Calculated properties

At the PBEsol+U level, rhombohedral NaInO2 (R-3m) shows a volume of the conventional unit cell (hexagonal axes, Z = 3) of 151.3 Å³.

At the MS-B86bl level, Sr3Ga (P4/mmm) shows a volume of the conventional unit cell (4 atoms) of 174.2 Å³.

According to DFT-r2SCAN, MgNi4Zn3 (P4/mmm) has a volume of the conventional unit cell of 95.87 Å³, a number of atoms in the cell of 8 and a volume per atom of 11.98 Å³.

At the DFT-PBEsol level, monoclinic In2Al4AsPSb4 (Cm) shows a volume of the conventional unit cell of 679.9 Å³ and a number of formula units Z of 2.

According to DFT-r2SCAN, trigonal Sr6NiCu (P-31c) has a volume of the conventional unit cell (16 atoms) of 686.9 Å³.

At the DFT-r2SCAN level, tetragonal Ba2Sr2Co2Fe2O9 (P4/mmm) shows a volume of the conventional unit cell of 230.7 Å³ and a number of atoms in the cell of 17.

At the optB88-vdW level, monoclinic ZnInGaHfN4 (Pm) shows a volume of the conventional unit cell (Z = 1) of 111.2 Å³ and a volume per atom of 13.90 Å³.

At the DFT-PBE level, FePtSn (Amm2) shows a volume of the conventional unit cell of 209.3 Å³, a number of atoms in the cell of 12 and a volume per atom of 17.44 Å³.

At the rSCAN level, tetragonal MgNi2O4 (I4_1/a) shows a volume of the conventional unit cell (Z = 4) of 274.9 Å³.

At the r²SCAN+SOC level, tetragonal Nb3MoC4 (I4/mmm) shows a volume of the conventional unit cell of 176.3 Å³ and a number of atoms in the cell of 16.

According to DFT-HSE06, 3R-AgInO2 has a volume of the conventional unit cell (hexagonal axes) of 178.3 Å³, a number of formula units Z of 3 and a volume per atom of 14.86 Å³.

At the SevenNet-l3i5 (machine-learned potential) level, rhombohedral Pb5S3Te2 (R-3m) shows a volume of the conventional unit cell (hexagonal axes) of 907.0 Å³ and a number of formula units Z of 3.

At the DFT-r2SCAN level, orthorhombic La3Cu2Sn2 (Immm) shows a volume of the conventional unit cell of 386.4 Å³ and a number of atoms in the cell of 14.

According to rev-vdW-DF2, cubic Tl2Pb2O3 (I2_13) has a volume of the conventional unit cell (Z = 4) of 688.2 Å³.

At the DFT-r2SCAN level, monoclinic RbKCd3O4 (Cm) shows a volume of the conventional unit cell of 335.5 Å³, a number of atoms in the cell of 18 and a volume per atom of 18.64 Å³.

According to DFT-PBEsol, orthorhombic Cu2HgGeS4 (Fmm2) has a volume of the conventional unit cell of 624.1 Å³ and a number of formula units Z of 4.

At the r²SCAN+D4 level, Bi2O3 (P2/c) shows a volume of the conventional unit cell of 164.4 Å³ and a number of formula units Z of 2.

According to DFT-r2SCAN, tetragonal Ba2Gd2W6Si6C3I (P4/mmm) has a volume of the conventional unit cell (20 atoms) of 386.8 Å³ and a volume per atom of 19.34 Å³.

At the rVV10 level, monoclinic Pd2SeTe3 (P2_1) shows a volume of the conventional unit cell of 296.5 Å³ and a number of formula units Z of 2.

At the DFT (LDA) level, triclinic C10H24Cu2N4O8 (P-1) (remark: not the ground state; doubtful) shows a volume of the conventional unit cell (Z = 1) of 363.3 Å³.

According to DFT-r2SCAN, orthorhombic SrHgF4 (Cmcm) has a volume of the conventional unit cell of 438.8 Å³ and a number of atoms in the cell of 24.

At the DFT-HSE06 level, monoclinic Mn2Co4AlSi (C2/m) shows a volume of the conventional unit cell (16 atoms) of 182.6 Å³.

According to Stillinger-Weber (force field), 24R-ZnS has a volume of the conventional unit cell (hexagonal axes) of 948.0 Å³ and a number of formula units Z of 24.

At the vdW-DF2 level, tetragonal LaAg2BiO2Se2 (P4mm) shows a volume of the conventional unit cell of 178.7 Å³ and a number of atoms in the cell of 8.

According to PET-OMat-S (machine-learned potential), monoclinic PtNiCu2Al6 (Cm) has a volume of the conventional unit cell of 300.2 Å³, a number of atoms in the cell of 20 and a volume per atom of 15.01 Å³.

According to DFT-PBEsol, orthorhombic Mg4TeS2Se (Pmm2) has a volume of the conventional unit cell of 206.4 Å³ and a number of formula units Z of 1.

At the rVV10 level, orthorhombic RbH2I (Pmmn) shows a volume of the conventional unit cell of 214.0 Å³, a number of formula units Z of 2 and a volume per atom of 26.75 Å³.

At the r²SCAN+D3(BJ)-ATM level, hexagonal ordered Ti2Sn0.5Si0.5C (P-6m2) shows a volume of the conventional unit cell of 109.8 Å³ and a number of atoms in the cell of 8.

At the DFT-r2SCAN level, MoP (Pnma) shows a volume of the conventional unit cell (8 atoms) of 116.3 Å³.

According to PET-MAD-S 1.6 (machine-learned potential), orthorhombic TaVSn2 (Imm2) has a volume of the conventional unit cell of 515.2 Å³ and a number of formula units Z of 6.

According to r²SCAN+D4, orthorhombic N3S4Br (Cmcm) has a volume of the conventional unit cell of 718.1 Å³ and a number of atoms in the cell of 32.

According to N12, L10 AuCu has a volume of the conventional unit cell (2 atoms) of 29.01 Å³.